First-principles data

With rev-vdW-DF2, we obtain for YOI (yttrium oxide iodide) (space group #166) a volume of the unit cell (hexagonal axes, Z = 6) of 420.4 Å³ and a volume per atom of 23.35 Å³.

Calculations on VRh8 (space group #139) with HISS yield a unit-cell volume (18 atoms) of 238.7 Å³ and a volume per atom of 13.26 Å³.

Calculations on L12 MnNi3 with TM yield a unit cell volume (Z = 1) of 43.82 Å³.

With DFT (r2SCAN), we obtain for Cu6WSiS8 (space group P63mc) a unit cell volume of 591.7 Å³ and a number of formula units Z of 2.

With hybrid DFT (HSE06), we obtain for La2InGaO6 (space group P21/c) a cell volume of 258.4 Å³, a number of atoms in the cell of 20 and a volume per atom of 12.92 Å³.

With DFT-PBEsol, we obtain for Ti4GaSn (space group #187) a unit cell volume (6 atoms) of 100.1 Å³ and a volume per atom of 16.68 Å³.

With r²SCAN+rVV10, we obtain for Nb2MoTe6 (space group #12) a volume of the conventional unit cell (18 atoms) of 484.6 Å³ and a volume per atom of 26.92 Å³.

Calculations on HgPbS2 (space group #115) with DFT (r2SCAN) yield a cell volume V of 122.4 Å³, a number of formula units Z of 1 and a volume per atom of 30.60 Å³.

With SG4, we obtain for ZrAgIn (space group #63) a unit-cell volume (12 atoms) of 238.3 Å³.

Calculations on Ar2LaMoF6 (space group #225) with r²SCAN+U yield a unit cell volume (Z = 4) of 695.6 Å³.

Calculations on WO3 (tungstic oxide) (space group #129) with AM05 yield a unit cell volume (8 atoms) of 111.8 Å³.

Calculations on Mg16Sn16SbAs16P15 (space group #5) with HSEsol yield a unit cell volume of 3323 Å³ and a number of formula units Z of 2.

With DFT (r2SCAN), we obtain for CsGaSn2F8 (space group #2) a unit-cell volume (Z = 1) of 219.7 Å³.

With DFT-PBEsol, we obtain for HfZrGe2S8 (space group #89) a cell volume (12 atoms) of 223.8 Å³ and a volume per atom of 18.65 Å³.

With r²SCAN+D3(BJ), we obtain for Ti2Sn2SSe7 (space group #156) a cell volume of 281.8 Å³ and a number of formula units Z of 1.

With r²SCAN+U, we obtain for CuNi2CrO6 (space group #11) a volume of the unit cell of 842.4 Å³ and a number of formula units Z of 8.